Computed values

P63mc CdS(10-10) on P42/mnm TiO2(110) was studied in r2SCAN+rVV10, where its separation work equals 0.906 J/m^2, its shortest interatomic distance across the interface equals 2.23 angstrom and its interface dipole Δ equals 0.0816 eV.
polar orthorhombic hafnia-structured zirconia (110) with a beryllium (0001) overlayer was studied in r2SCAN+rVV10 (remark: this method failed its lab check), where its ideal work of separation (W_sep) equals 1.52 J/m^2, its work of adhesion (lesser of the work of separation and twice the metal surface energy) equals 1.52 J/m^2 and its contact angle θ equals 104 deg.
P-3m1 Nd2O2Se(0001) on F-43m InP(111)B was studied in r2SCAN+rVV10, where its separation work equals 0.991 J/m^2, its shortest interatomic distance across the interface equals 2.01 angstrom and its interface dipole Δ equals -0.101 eV.
P-3m1 ZrS2(0001) on P21/c Ba2TiO4(001) was studied in r2SCAN+rVV10, where its separation work equals 0.325 J/m^2, its shortest interatomic distance across the interface equals 3.19 angstrom and its interface dipole Δ equals 0.923 eV.
Within r2SCAN+rVV10, cubic SrPd₂ (110) on top of tetragonal titanium hydride (112) is found to have a separation work of 2.28 J/m^2, a shortest interatomic distance across the interface of 1.85 angstrom and a ΔΦ (SrPd₂ relative to TiH₂) of 0.56 eV.
lead tungstate (001) with a chromium (110) overlayer was studied in r2SCAN+rVV10 (remark: this method failed a lab check: a work of adhesion's change between two substrates), where its ideal work of separation (W_sep) equals 1.50 J/m^2, its work of adhesion (lesser of the work of separation and twice the metal surface energy) equals 1.50 J/m^2 and its contact angle θ equals 121 deg.
α-Bi₂Ti₄O₁₁ (100) on top of rock-salt sodium hydride (100) was studied in r2SCAN+rVV10, where its separation work equals 0.299 J/m^2, its shortest interatomic distance across the interface equals 2.05 angstrom and its interface dipole Δ equals 0.461 eV.
Within r2SCAN+rVV10, cubic yttrium hexaboride (110) on top of cubic sodium chloride (100) (remark: this method failed a lab check: work of separation) is found to have a separation work of 0.614 J/m^2.